Within PBEsol, Li₂PdSb (F4̄3m) is found to have a cell volume V of 249.3 Å³ and a number of formula units Z of 4.